Calculated properties

SrFe3O(PO4)3 (space group P2_1/m, No. 11), (10-1) surface plane, SrO termination above P, from the bulk band edges
functional: r2SCAN+U
surface EA: 3.91 eV

Cu2Ga2SeS3 (space group C2, No. 5), (001) surface plane, S termination above Ga, from the bulk band edges
functional: HSE
surface EA: 4.07 eV

SmTiO3 (space group Pnma), (100) surface, ending in 2 O over Sm, from the bulk band edges
functional: r2SCAN+U
remark: 4f levels left out
surface EA: 2.35 eV

LaY15O24 (space group C2, No. 5), (001) surface plane, YO2 termination above O, 2 Y, YO3 and YO2, from the bulk band edges
functional: r²SCAN
surface EA: 0.74 eV

Ca2BiFeO6 (space group C2/m, No. 12), (111) surface plane, O termination above O and O, from the bulk band edges
functional: HSE
surface EA: 4.25 eV

Mg14CdZnO16 (space group Pmmm, No. 47), (001) surface plane, Mg4O4 termination above Mg4O4 and Mg4O4, from the bulk band edges
functional: HSE
surface EA: 0.61 eV

MgGaAs (space group C2, No. 5), (100) surface plane, 11.1 Å film
functional: HSE12s
surface EA: 4.15 eV

FrScSe2 (space group P6_3/mmc, No. 194), (11-20) surface plane, 10.0 Å film
functional: N12-SX
surface EA: 1.69 eV

ZrS2Br2 (space group P-1), sheet, 1 layer
functional: HISS
surface EA: 4.24 eV

BaSr3S4 (space group P4/mmm), (111) surface, ending in SrS over SrS and SrS, from the bulk band edges
functional: HSE
surface EA: 1.89 eV

InGeGaTe3 (space group P3m1), (11-20) surface, 4.2 Å film
functional: r²SCAN
surface EA: 4.35 eV

calcium dioxide (space group C2/c, No. 15), (111) surface plane, O termination above Ca, O and O, from the bulk band edges
functional: r²SCAN
surface EA: 0.94 eV